FeAu9Cu2 (space group P4/mmm) by EAM (force field) => unit cell volume (12 atoms) 187.7 Å³
Sn₆Nb₅Ti₅ (space group Amm2, no. 38) by r2SCAN => unit cell volume 611.8 Å³, number of formula units Z 2
Ge2Bi2S5 (space group Cm) by r2SCAN => unit cell volume 457.7 Å³, number of formula units Z 2
NiCsF₄ (space group P4/mmm, no. 123) by r2SCAN+U => unit cell volume (Z = 1) 92.94 Å³
orthorhombic AgCNS by HISS => unit cell volume (Z = 4) 345.1 Å³
KYTe2 (space group R-3m) by HSEsol => unit cell volume (hexagonal axes) 413.4 Å³, number of formula units Z 3
thortveitite-type magnesium pyroarsenate by LAK => unit cell volume (22 atoms) 263.0 Å³
copper(III) fluoride (space group R3̄c, no. 167) by PBE => unit cell volume (hexagonal axes, Z = 6) 293.8 Å³, volume per atom 12.24 Å³
FeB-type titanium monosilicide (space group Pnma, no. 62) by MACE-MPA-0 (machine-learned potential) => unit cell volume (8 atoms) 117.8 Å³
NiCoFe (space group I4mm, no. 107) by PBEsol => unit cell volume (6 atoms) 63.88 Å³, volume per atom 10.65 Å³
tantalum pentoxide (space group Cmmm, no. 65) by vdW-DF2 => unit cell volume 203.7 Å³, number of atoms in the cell 14
chalcopyrite copper gallium diselenide by r2SCAN => unit cell volume (Z = 4) 349.6 Å³
ordered MgS₀.₈Se₀.₂ (space group I4/mmm, no. 139) by AM05 => unit cell volume (20 atoms) 360.4 Å³, volume per atom 18.02 Å³
Al₂GaInSb₄ (space group C2/m, no. 12) by r2SCAN => unit cell volume 396.4 Å³, number of formula units Z 2
Sr2InBiP (space group P21/m) by r2SCAN+rVV10 => unit cell volume (10 atoms) 333.9 Å³
Al₃NiCo₂ (space group P4/mmm, no. 123) by MACE-MPA-0 (machine-learned potential) => unit cell volume (Z = 1) 70.30 Å³
Ti2Ag (space group I4/mmm) by PBEsol => unit cell volume 99.59 Å³, number of atoms in the cell 6
SiGeN₂O (space group Cc, no. 9) by PBEsol => unit cell volume 257.8 Å³, number of formula units Z 4
SnBaS₃ (space group P6₃/mmc, no. 194) by PBE => unit cell volume (10 atoms) 266.0 Å³
HgGeO₃ (space group R32, no. 155) by WC => unit cell volume (hexagonal axes) 355.5 Å³, number of formula units Z 6
ErNiAl (space group P-62m) by r2SCAN => unit cell volume 157.0 Å³, number of atoms in the cell 9
InZr₃C (space group C2/m, no. 12) by LDA => unit cell volume 364.5 Å³, number of atoms in the cell 20
GaPtYSc (space group Amm2, no. 38) by PBEsol => unit cell volume 163.6 Å³, number of atoms in the cell 8
InRhHf₄ (space group P4/mmm, no. 123) by HSE06 => unit cell volume 123.1 Å³, number of formula units Z 1
Mg2SO (space group P4/mmm) by PBE+D3(BJ) => unit cell volume 55.50 Å³, number of formula units Z 1
CuCaGe₃ (space group Pm3̄n, no. 223) by r2SCAN => unit cell volume (Z = 8) 764.8 Å³, volume per atom 19.12 Å³
rock-salt samarium bismuthide by r2SCAN => unit cell volume 265.0 Å³, number of formula units Z 4, volume per atom 33.12 Å³
GaTaO4 (space group P1) by PBEsol => unit cell volume 258.2 Å³, number of atoms in the cell 24
Mo4Pt5Pd (space group P4/mmm) by r2SCAN+SOC => unit cell volume 151.2 Å³, number of atoms in the cell 10, volume per atom 15.12 Å³
Mg2Sn2STe3 (space group P4mm) by r2SCAN => unit cell volume 223.5 Å³, number of formula units Z 1
Zr2Rh (space group I4/mmm) by SevenNet-0 (machine-learned potential) => unit cell volume 117.3 Å³, number of formula units Z 2, volume per atom 19.55 Å³
Rh₆CeSi₄ (space group P6̄m2, no. 187) by r2SCAN => unit cell volume 159.7 Å³, number of formula units Z 1